DFT results

| Crystal | Space group | Case | Method | Workfunction [eV] |
|---|---|---|---|---|
| molybdenum hemicarbide (Mo2C) | - | thin (11-20)-oriented layer, about 10 Å thick, with tungsten in place of the outermost molybdenum | HSE06 | 4.22 |
| tetragonal In2TaTi3(110) surface | P4/mmm, No. 123 | t_film = 7.0 Å | r²SCAN+SOC | 4.41 |